First-principles data

crystal; symmetry; method; result
Sc5Ga2; Ibam; DFT-r2SCAN; site moments (Ga) -0.05 μB
SrRuSbO6; P312; DFT-r2SCAN; net moment 0.00 μB per atom